{"compound": "MgPdZn4", "space_group": "F-43m, #216", "method": "DFT (r2SCAN)", "wavelength of the reflectance dip [nm]": 690, "dip reflectivity R_dip [%]": 57}
{"compound": "Ir2ScZn", "space_group": "P4/mmm, #123", "method": "DFT (r2SCAN)", "ε″ (interband, 0.5 eV)": 47, "ε″ (interband, 0.75 eV)": 24, "ε″ (interband, 1 eV)": 28, "ε″ (interband, 1.25 eV)": 47, "ε″ (interband, 1.5 eV)": 40, "ε″ (interband, 2 eV)": 21}
{"compound": "CsCl-type RhSc", "method": "DFT (r2SCAN)", "bulk modulus B0 [GPa]": 151}
{"compound": "AlGa3Mn3Ni9", "space_group": "Pm-3m, #221", "method": "DFT (r2SCAN)", "L*": 76, "CIE a*": -2, "CIELAB yellow-blue coordinate b*": 3, "CIE 1976 a,b chroma": 3}